RPBE run on neodymium rhodium silicide (NdRhSi₃) (space group I4mm, no. 107), (100) surface finished: RPBE adsorption energy of H = -0.09 eV, CH₃ adsorption energy (RPBE) = 0.59 eV, RPBE adsorption energy of H relative to that of CH₃ = -0.68 eV